Calculated properties

Calculations on KAsSe2 [Cc] with revPBE+D3 yield a unit cell volume (Z = 8) of 932.2 Å³.

With r2SCAN, we obtain for titanium tantalum aluminum carbide (Ti2TaAlC2) [P63/mmc] a unit-cell volume of 155.2 Å³ and a number of atoms in the cell of 12.

Calculations on yttrium scandium tin nitride (Y2Sc2Sn2N) [I4/mmm] with PBEsol yield a cell volume V (14 atoms) of 301.8 Å³ and a volume per atom of 21.56 Å³.

With r2SCAN, we obtain for Pd3Ag4Au4 [Amm2] a cell volume of 386.1 Å³ and a number of formula units Z of 2.

Calculations on BaLaMgRuO6 [R3] with r2SCAN yield a unit-cell volume (hexagonal axes, Z = 3) of 380.1 Å³ and a volume per atom of 12.67 Å³.

With PET-OMat-S (machine-learned potential), we obtain for LuInGa2N4 [P3m1] a unit cell volume of 113.1 Å³ and a number of atoms in the cell of 8.

Calculations on SrCa3Zn2 [P4mm] with HSE06 yield a unit-cell volume of 197.6 Å³, a number of atoms in the cell of 6 and a volume per atom of 32.93 Å³.

With r²SCAN+rVV10, we obtain for copper palladium chloride (CuPd2Cl6) [P21/c] a cell volume V (18 atoms) of 391.5 Å³.